Calculated properties

W4CuAl3 (P3m1) by r²SCAN -> E_form 0.20 eV/atom
Sc0.25Bi0.75VO4 (I41/amd), random mixed crystal by r²SCAN -> E_form -2.36 eV/atom
tetragonal CaScSb (P4/nmm) by HSE -> E_form -0.92 eV/atom
orthorhombic V2TaSn (Cmcm) by r²SCAN -> E_form -0.11 eV/atom
hexagonal LuAu4Sn (P6/mmm) by LDA (remark: doubtful: it includes the strain energy of another functional's geometry) -> E_form -0.41 eV/atom
orthorhombic Ag2Au4Sn (Cmmm) by r²SCAN -> E_form 0.02 eV/atom
Cd4Hg2STe5 (P3m1) by r²SCAN -> E_form -0.44 eV/atom
CeRuCo (Imma) by PET-OMat-S (machine-learned potential) -> E_form -0.26 eV/atom
β-Nb2C by r²SCAN -> E_form -0.57 eV/atom [experiment: Nb2C (phase not stated): formation enthalpy -190 kJ/mol, or -0.65641 eV/atom (298 K)]
monoclinic NiCo3(PO4)4 (Pm) by r2SCAN+U -> E_form -1.87 eV/atom
monoclinic TlCaMnBr5 (C2/c) by r2SCAN+U+rVV10 -> E_form -1.52 eV/atom
monoclinic Rb2TeCl4F2 (C2/m) by r2SCAN+rVV10 -> E_form -1.90 eV/atom